crystal & symmetry & theory & result \\
\hline
tellurite (TeO₂) & - & r2SCAN+rVV10 & mean Te on-site force constant 395 N/m; mean O on-site force constant 213 N/m \\
orthorhombic NiSeO₄ & Cmcm & r2SCAN+U & mean Ni on-site force constant 182 N/m; mean Se on-site force constant 915 N/m; mean O on-site force constant 271 N/m \\